First-principles data

Within PBEsol+DMFT, NiSiZn [Imma, #74] is found to have a Sommerfeld coefficient of 3.345 mJ/(mol K²).
Within PBEsol+DMFT, NiSiZr [P-62m, #189] is found to have a Sommerfeld coefficient of 4.824 mJ/(mol K²).
As2NNi2Sr2 [P-1, #2] was studied in PBEsol+DMFT, where its Sommerfeld coefficient equals 10.997 mJ/(mol K²).
Within PBEsol+DMFT, Cu8Ti [I4/mmm, #139] is found to have a Sommerfeld coefficient of 19.656 mJ/(mol K²).